Calculated properties

Within r²SCAN, AlPd$_{4}$Sr$_{2}$Ge$_{3}$ (P$\bar{4}$m2, tetragonal) is found to have a wavelength (dip in reflectance) of 720 nm and a reflectance (dip in reflectance) of 66 %.
La2ScPt3Al4 (P-4m2) was studied in r²SCAN, where its mean Bader charge (La) equals 1.52 e, its mean Bader charge (Sc) equals 1.37 e, its mean Bader charge (Pt) equals -3.01 e and its mean Bader charge (Al) equals 1.15 e.
IrTa$_{2}$Ti$_{2}$ (I4/mmm, tetragonal) was studied in r²SCAN, where its mean Bader charge (Ti) equals 1.24 e, its mean Bader charge (Ta) equals -0.35 e and its mean Bader charge (Ir) equals -1.77 e.
Within r2SCAN + SOC, Sc4SeS5 (C2/m) (remark: The undoped crystal's own electrons and holes change the coefficient by 10 μV/K or more up to 10¹⁹ per cm³ at 600 K and up to 10²⁰ at 900 K, and the second set's often at heavier doping and lower temperature too. Those values, of which some even have their sign reversed, hang on the gap, and on giving electrons and holes the same relaxation time. r2SCAN usually makes a gap too narrow. HSE06 gives these bands a gap of 0.95 eV) is found to have a undoped Seebeck coefficient (third, 300 K) of 826 μV/K, a undoped Seebeck coefficient (third, 600 K) of 545 μV/K and a undoped Seebeck coefficient (third, 900 K) of 450 μV/K.
Within r²SCAN, MnAu2 (Cmcm) is found to have a mean Bader charge (Mn) of 1.02 e and a mean Bader charge (Au) of -0.51 e.
BeHgMgS$_{3}$ (Imm2, orthorhombic) was studied in r²SCAN, where its lowest optical phonon at the zone centre (negative if imaginary) equals 34.77 cm⁻¹, its mean electronic relative permittivity equals 5.432 and its long-wavelength refractive index (mean over directions) equals 2.331.
Within optB86b-vdW, AlW$_{2}$C (Cm, monoclinic) is found to have a density of states within about 0.4 eV of the Fermi level of 0.615 states/eV per atom.
Within r2SCAN+U, K$_{4}$Na$_{2}$FeH$_{3}$F$_{12}$ (P2, monoclinic) is found to have a Curie Weiss temperature of -1.7 K.
NiCoGe$_{2}$ (Pmc2$_{1}$, orthorhombic) was studied in r²SCAN, where its hydrostatic bulk modulus equals 147 GPa.
Within r²SCAN, a (110)-oriented surface of thiospinel Zr$_{2}$CuS$_{4}$ (top layer CuZrS$_{2}$, then ZrS$_{2}$) is found to have a work function of 4.54 eV.
bismuth triselenide (P2$_{1}$/m, monoclinic) was studied in r2SCAN+rVV10, where its mean surface energy of the equilibrium shape equals 0.34 J/m², its share of the equilibrium shape on its main form of face equals 33 %, its flatness of the equilibrium shape equals 1.53, its elongation of the equilibrium shape equals 1.15, its sphericity of the equilibrium shape equals 0.89 and its formation energy of a 5 nm particle equals -0.338 eV per atom.
Ce2H2I3Cl (P3m1) was studied in r2SCAN+rVV10, where its magnetic moment equals 0.00 μB/atom.
Ni$_{16}$Mg$_{6}$As$_{7}$ (Fm$\bar{3}$m, cubic) was studied in r²SCAN, where its mean phonon frequency (Mg) equals 221 cm-1, its mean phonon frequency (Ni) equals 169 cm-1 and its mean phonon frequency (As) equals 182 cm-1.
Within r2SCAN+rVV10 with HSE06 band edges, the point defect As$_{Se}$ in high-temperature germanium(IV) selenide (site 4e at 0.43 0.17 0.4, in the growth that favours it most) is found to have a formation energy with Fermi level at valence band top (charge +2) of 0.73 eV, a formation energy with Fermi level at valence band top (charge +1) of 0.26 eV, a formation energy with Fermi level at valence band top (charge 0) of 1.06 eV and a formation energy with Fermi level at valence band top (charge -1) of 2.38 eV.
Within r2SCAN with HSE06 band edges, the Rh$_{2}$Ge/Ga$_{2}$AsP(110) interface (remark: this method failed a lab check: a barrier's change between two contacts on one III–V crystal; this method failed a lab check: a barrier's change between two nitrides or other such compounds on Si or Ge) is found to have an electron barrier of 1.06 eV and a hole barrier of 0.74 eV.
Ag as a dilute alloying solute in L12 scandium trialuminide was studied in r²SCAN (remark: it replaces Al; with a chemical potential of -0.33 eV for the replaced atom), where its heat of solution from its element equals -0.17 eV.